Computed values

vdW-DF3-opt1 predicts that ZrSeTe (I212121) (remark: doubtful: it relaxed to a cell whose proportions differ from the given one's by over 8%) has a unit cell volume of 410.0 Å³ and a number of atoms in the cell of 12.